Computed values

Q: What does r2SCAN meta-GGA give for CuMn in #129?
A: The volumetric mass density is 7.61 g/cm3, the formation energy with respect to competing phases is 28 meV per atom, the cohesive energy is 3.62 eV/atom and the DOS at EF is 0.34 per eV per atom.

Q: What does r2SCAN+D3(BJ) give for Mo4S7Se in Cm?
A: The volumetric mass density is 5.219 g/cm3, the mean NN distance is 2.409 angstrom, the lattice parameter b is 3.185 angstrom, the c lattice constant is 5.514 angstrom, the angle β between the conventional lattice vectors a and c is 102.5 ° and the mean distance d_avg of the 6 nearest atoms from the Mo site is 2.416 angstrom.